{"formula": "BaLu2O4", "sg": "Cmcm", "xc": "r²SCAN", "mean electron mass [electron masses]": 0.55}
{"formula": "PrPt₅", "sg": "P6/mmm", "xc": "r²SCAN", "shear modulus [GPa]": 78.5, "Young's modulus [GPa]": 208, "Poisson ratio": 0.33, "density [g/cm³]": 16.7, "hydrostatic bulk modulus [GPa]": 198, "universal anisotropy index": 0.11}